Computed values

We ran HSE06 with spin–orbit coupling on electrons in the conduction band of Mg$_{3}$N$_{2}$ [R$\bar{3}$c] and found that its Seebeck coefficient S at T = 600 K and doping concentration 1e+18 cm⁻³ is -385 μV/K, its Seebeck coefficient S at T = 600 K and doping concentration 1e+19 cm⁻³ is -197 μV/K and its Seebeck coefficient S at T = 600 K and doping concentration 1e+20 cm⁻³ is -63 μV/K.
We ran r²SCAN+D3(BJ)-ATM on YSc$_{3}$O$_{8}$ [Cm] ((010) in-plane biaxial strain of +0.8%) and found that its mean electronic dielectric constant ε$_{∞}$ is 4.330 and its mean long-wavelength refractive index is 2.081.
We ran CAM-B3LYP+SOC on monoclinic GeOP2Ti [Cc, #9] and found that its Debye temperature from elastic wave velocities is 293.7 K.
We ran DFT-PBEsol on Sr$_{2}$PtAuN [P4/mmm] and found that its electronic density of states near the Fermi level (within about 0.2 eV) is 0.386 states/eV per atom, its Voigt–Reuss–Hill shear modulus is 37.92 GPa, its E$_{VRH}$ is 97.63 GPa, its elastic constant C$_{11}$ is 116.0 GPa, its elastic constant C$_{12}$ is 26.13 GPa and its elastic constant C$_{13}$ is 44.21 GPa.
We ran RPBE on the (001) surface plane of K$_{6}$Bi$_{2}$O [Amm2] (remark: relaxed again to a c axis 9% longer than its try's) and found that its ΔE_H (RPBE) is 0.09 eV.
We ran DFT-r2SCAN on Ca$_{3}$N$_{2}$ [C2/m] and found that its total magnetic moment per atom is 0.00 Bohr magnetons per atom.
When a vanadium-for-Mg substitution in CaMgP$_{2}$O$_{7}$ [P$\bar{1}$] is calculated with DFT-HSE06 (remark: further charges may be stable), the (+2/+1) CTL above the VBM is 1.00 eV, the (+2/+1) CTL below the CBM is 6.22 eV, the (+1/0) CTL above the VBM is 3.25 eV, the (+1/0) CTL below the CBM is 3.97 eV, the (0/-3) CTL above the VBM is 6.46 eV and the (0/-3) CTL below the CBM is 0.75 eV.
We ran DFT-r2SCAN on YVGe [P4/nmm] and found that its plasma frequency ω$_{p}$ is 3.07 eV, its rms electron group velocity at E$_{F}$ is 4.24 ×10⁵ m/s, its ρ$_{0}$ × λ is 22.7 ×10⁻¹⁶ Ω m², its minimum plasma frequency is 1.75 eV, its largest intraband plasma frequency is 3.55 eV and its electrical resistivity times electron mean free path (ρ·λ) for transport along the best axis is 17.2 ×10⁻¹⁶ Ω m².